## Zn3SeTe2 in Cc
DFT (PBEsol) results
mean distance from Te to its 4 nearest neighbours: 2.619 Å